{"compound": "La2ZnIn", "space_group": "Pmm2", "method": "PET-MAD-S 1.6 (machine-learned potential)", "volume of the unit cell [Å³]": 112.0, "number of formula units Z": 1}
{"compound": "Mg3Cu3Ga8", "space_group": "Immm", "method": "r2SCAN", "volume of the unit cell (Z = 2) [Å³]": 455.8}
{"compound": "Cs2SeI4", "space_group": "I4/mmm", "method": "HISS", "volume of the unit cell (Z = 2) [Å³]": 737.7, "volume per atom [Å³]": 52.69}
{"compound": "Ca4Bi2O", "space_group": "I4/mmm", "method": "r2SCAN", "volume of the unit cell [Å³]": 370.3, "number of atoms in the cell": 14}
{"compound": "C10Br8N2", "space_group": "P21/c", "method": "LDA", "volume of the unit cell (Z = 2) [Å³]": 766.3}
{"compound": "As", "space_group": "Cmce", "method": "PBE+D3(BJ)", "volume of the unit cell [Å³]": 173.9, "number of atoms in the cell": 8, "volume per atom [Å³]": 21.73}
{"compound": "titanium(IV) telluride", "space_group": "P6_3/mmc", "method": "rev-vdW-DF2", "volume of the unit cell [Å³]": 164.6, "number of formula units Z": 2}
{"compound": "ScBi3Ti2O9", "space_group": "C2/m", "method": "PBEsol", "volume of the unit cell (30 atoms) [Å³]": 382.8, "volume per atom [Å³]": 12.76}
{"compound": "SbSn2", "space_group": "P2", "method": "PBE+D3", "volume of the unit cell [Å³]": 346.7, "number of atoms in the cell": 12}
{"compound": "La2Ag2Hf3O10", "space_group": "I4/mmm", "method": "LDA", "volume of the unit cell (Z = 2) [Å³]": 459.9, "volume per atom [Å³]": 13.53}
{"compound": "CsRb3Cd2Pb2", "space_group": "Pm", "method": "HSE06", "volume of the unit cell [Å³]": 363.0, "number of formula units Z": 1}
{"compound": "HgC4N2H4Br2", "space_group": "C2/m", "method": "r2SCAN+rVV10", "volume of the unit cell [Å³]": 366.1, "number of atoms in the cell": 26}